First-principles data

Boltzmann equation in r²SCAN gives CuBe2GaTe4 in I-42m (temperature: 300) an average κL (r2SCAN, 300 K) of 19.3 W/m·K, a 300 K lattice thermal conductivity (LTC) in the lowest-κ direction from r2SCAN Boltzmann transport calculations of 16.98 W/m·K, a κL anisotropy (max/min) at room temperature from the r²SCAN phonon BTE of 1.21, a ⟨Γ/ω⟩ (phonon BTE, r2SCAN, 300 K) of 0.72 % and a wave-like tunneling fraction of the lattice thermal conductivity at room temperature from the Boltzmann transport equation with r2SCAN of 0.49 %. Boltzmann equation in r²SCAN gives ordered Cs14Hg0.5Zn3.5P7 in R-3 (temperature: 300) an average κL (r2SCAN, 300 K) of 0.30 W/m·K, a 300 K lattice thermal conductivity (LTC) in the lowest-κ direction from r2SCAN Boltzmann transport calculations of 0.30 W/m·K, a κL anisotropy (max/min) at room temperature from the r²SCAN phonon BTE of 1.02 and a ⟨Γ/ω⟩ (phonon BTE, r2SCAN, 300 K) of 7.08 %. Boltzmann equation in r²SCAN gives magnesium germanium diphosphide in I-42d (temperature: 300) an average κL (r2SCAN, 300 K) of 23.7 W/m·K, a 300 K lattice thermal conductivity (LTC) in the lowest-κ direction from r2SCAN Boltzmann transport calculations of 22.57 W/m·K, a κL anisotropy (max/min) at room temperature from the r²SCAN phonon BTE of 1.15, a ⟨Γ/ω⟩ (phonon BTE, r2SCAN, 300 K) of 0.67 % and a wave-like tunneling fraction of the lattice thermal conductivity at room temperature from the Boltzmann transport equation with r2SCAN of 0.93 %. Boltzmann equation in r²SCAN predicts that ZnCo3S4 in I-42m (temperature: 300) (remark: without scattering by spins) has an average κL (r2SCAN, 300 K) of 42.4 W/m·K, a 300 K lattice thermal conductivity (LTC) in the lowest-κ direction from r2SCAN Boltzmann transport calculations of 40.80 W/m·K and a κL anisotropy (max/min) at room temperature from the r²SCAN phonon BTE of 1.06.